Simulation summary

r2SCAN+rVV10 run on C4H12CuN10O8 [No. 14] finished: energy above the hull (EAH) = 464 meV atom⁻¹, E_coh per atom = 4.08 eV per atom, D_calc = 2.09 g cm⁻³
r2SCAN+rVV10 run on Na2AgPaCl8 [P2/m] finished: energy above the hull (EAH) = 60 meV atom⁻¹, E_coh per atom = 3.77 eV per atom, D_calc = 3.37 g cm⁻³, SOC-corrected formation energy = -1.875 eV per atom
r2SCAN+U run on Mg14NiVO16 [No. 123] finished: energy above the hull (EAH) = 32 meV atom⁻¹, D_calc = 3.92 g cm⁻³
r2SCAN run on RbBiF6 [P42/mcm] finished: energy above the hull (EAH) = 15 meV atom⁻¹, E_coh per atom = 3.42 eV per atom, D_calc = 4.40 g cm⁻³, SOC-corrected formation energy = -2.318 eV per atom